Calculated properties

Task: estimate the DFT-PBEsol result for BaLaPSe (space group #160) (with the lattice vectors of SrLaPSe) (remark: doubtful).
Answer: hole effective mass mh* harmonically averaged over directions 0.569 m0

Task: estimate the DFT (LDA) result for Mg8SSe7 (space group #156).
Answer: hole effective mass mh* harmonically averaged over directions 0.654 m0